monoclinic MnNi5 [P2/m, No. 10] by AM05 => total spin moment 5.98 μB/formula unit
monoclinic BaCa(O2)2 [C2/m, No. 12] by HSE => total spin moment 0.00 μB/formula unit
hexagonal Li2HgB2 [P-6m2, No. 187] by GGA-PBE => total spin moment 0.00 μB/formula unit
rhombohedral Fe3IrSi4 [R3, No. 146] by r²SCAN (remark: other calculations of this phase find no net moment) => total spin moment 3.11 μB/formula unit
A15 Nb3Ge [Pm-3n] by MS2 => total spin moment 0.00 μB/formula unit
orthorhombic CuFe2S3 by r2SCAN+D3 (remark: D3 may have made this false; in its own antiferromagnetic order) => total spin moment 0.00 μB/formula unit
tetragonal FeRh4Zn2Sn [P4/mmm, No. 123] by LDA => total spin moment 4.34 μB/formula unit
Ca2FeN2 [C2/m] by r²SCAN => total spin moment 0.00 μB/formula unit
tetragonal Mn2Co2C [P4/mmm, No. 123] by GGA-PBE => total spin moment 2.54 μB/formula unit
triclinic AmS2O9 [P-1, No. 2] by r²SCAN => total spin moment 3.0 μB/formula unit
schiavinatoite (NbBO4) by r2SCAN+rVV10 => total spin moment 0.00 μB/formula unit
orthorhombic MnFe2Sn3 [Cmmm, No. 65] by r²SCAN => total spin moment 7.55 μB/formula unit
SnMoO4 [I41md] by SCAN => total spin moment 2.00 μB/formula unit
tetragonal Li2CoF6 [P42/mnm, No. 136] by r2SCAN+U => total spin moment 0.00 μB/formula unit
tetragonal LuSF [P4/nmm, No. 129] by r2SCAN+rVV10 => total spin moment 0.00 μB/formula unit
NaClO3 [P213] by r²SCAN => total spin moment 0.00 μB/formula unit